| Formula | Symmetry | Method | Unit cell volume [Å³] | Number of formula units Z |
|---|---|---|---|---|
| wolframite-type ScTaO4 | P2/c | r2SCAN | 139.8 | 2 |
| anti-ThCr2Si2-type BiLa₂O₂ | - | r2SCAN | 235.8 | 2 |